DFT results

According to DFT-r2SCAN, BaCe2ZnN4 (Cmcm) has a Ba 5p electron count per atom (filled states) of 5.9, a centre of gravity of the occupied Ba 5p states with respect to the top of the valence band of -12.02 eV, a Ce 5d electron count per atom (filled states) of 1.8, a centre of gravity of the occupied Ce 5d states with respect to the top of the valence band of -2.16 eV, a Ce 4f electron count per atom (filled states) of 1.0 and a centre of gravity of the occupied Ce 4f states with respect to the top of the valence band of -0.79 eV. At the DFT-r2SCAN level, MgPtAuIn (P4mm) shows a Pt 5d electron count per atom (filled states) of 9.3, a Pt 5d-band center vs. E_F (occupied states) of -3.28 eV, an Au 5d electron count per atom (filled states) of 9.7, an Au 5d-band center vs. E_F (occupied states) of -5.06 eV, an In 5s electron count per atom (filled states) of 1.2 and an In 5s-band center vs. E_F (occupied states) of -6.51 eV.